First-principles data

Formula & Symmetry & Case & Functional & Remark & Result \\
\hline
BaAlF5 & P212121 & - & r2SCAN meta-GGA & - & isochoric heat capacity (50 K) 29.4 J/(mol K); isochoric heat capacity (100 K) 67.9 J/(mol K); isochoric heat capacity (200 K) 117.6 J/(mol K); isochoric heat capacity (298 K) 142.1 J/(mol K); isochoric heat capacity (600 K) 165.2 J/(mol K); isochoric heat capacity (1000 K) 170.8 J/(mol K) \\
Cr1 Fe1 Ni2 & P4/mmm, No. 123 & - & r2SCAN meta-GGA & - & energy above hull 61 meV/atom; cohesive energy 4.39 eV/atom; states at Fermi level 0.58 per eV per atom; unenhanced Sommerfeld coefficient 5.48 mJ/(mol K²); density 8.21 g/cm³ \\
B1 C1 Fe1 Nb1 & P4/nmm, No. 129 & - & PBEsol+DMFT & - & electronic heat capacity coefficient γ 17.068 mJ/(mol K²) \\
Ni2 Sb1 Sn1 & R-3m, No. 166 & - & PBEsol+DMFT & - & electronic heat capacity coefficient γ 6.652 mJ/(mol K²) \\
Pb2SSe & R-3m & - & PET-OMAD-S (machine-learned potential) & - & entropy at 298.15 K 196.96 J/(mol K) \\
La1 Ti3 & Cmmm, No. 65 & on the lattice of LaSc3 & PBEsol+DMFT & - & electronic heat capacity coefficient γ 36.772 mJ/(mol K²) \\
Ba1 Ca1 Pd1 Sr2 & P4/mmm, No. 123 & - & r2SCAN meta-GGA & - & energy above hull 37 meV/atom; cohesive energy 2.64 eV/atom; states at Fermi level 0.65 per eV per atom; unenhanced Sommerfeld coefficient 7.70 mJ/(mol K²); density 3.45 g/cm³ \\
As2 Mg1 & I4122, No. 98 & - & r2SCAN meta-GGA & - & mean linear thermal expansion coefficient at 300 K 6.790 10⁻⁶/K; mean Grüneisen parameter at 300 K 0.542; heat capacity at constant pressure at 300 K 69.81 J/(mol K); entropy at 298.15 K 97.92 J/(mol K) \\
VMo & Pm-3m & - & PET-OMAD-S (machine-learned potential) & - & mean linear thermal expansion coefficient at 300 K 6.925 10⁻⁶/K; mean Grüneisen parameter at 300 K 1.649; heat capacity at constant pressure at 300 K 46.14 J/(mol K); entropy at 298.15 K 54.48 J/(mol K) \\
Au1 Ti1 Zr1 & I4mm, No. 107 & - & PBEsol+DMFT & - & electronic heat capacity coefficient γ 3.273 mJ/(mol K²) \\
MgZr3Ru4 & C2/m & - & PBEsol+DMFT & - & electronic heat capacity coefficient γ 9.640 mJ/(mol K²) \\
Ge1 La1 Pt3 & I4mm, No. 107 & - & r2SCAN meta-GGA & - & energy above hull 16 meV/atom; cohesive energy 5.97 eV/atom; states at Fermi level 0.52 per eV per atom; unenhanced Sommerfeld coefficient 6.15 mJ/(mol K²); density 13.76 g/cm³; formation energy with spin-orbit coupling -0.970 eV/atom \\
Co1 Mo1 Pt2 & Cmcm, No. 63 & - & PBEsol+DMFT & - & electronic heat capacity coefficient γ 18.656 mJ/(mol K²) \\
Bi1 Pd6 Zn2 & C2/m, No. 12 & - & r2SCAN meta-GGA & - & energy above hull 94 meV/atom; cohesive energy 3.63 eV/atom; states at Fermi level 0.54 per eV per atom; unenhanced Sommerfeld coefficient 11.52 mJ/(mol K²); density 11.22 g/cm³; formation energy with spin-orbit coupling -0.293 eV/atom \\
Mg1 Pr1 Sn1 & I4/mmm, No. 139 & - & r2SCAN meta-GGA & 4f levels left out & energy above hull 0.0 meV/atom; states at Fermi level 0.42 per eV per atom; unenhanced Sommerfeld coefficient 3.00 mJ/(mol K²); density 5.63 g/cm³; formation energy with spin-orbit coupling -0.701 eV/atom \\
Ni5 Pd1 Se12 & C2/m, No. 12 & - & r2SCAN+rVV10 & - & energy above hull 16 meV/atom; cohesive energy 3.74 eV/atom; states at Fermi level 0.40 per eV per atom; unenhanced Sommerfeld coefficient 17.1 mJ/(mol K²); density 6.54 g/cm³ \\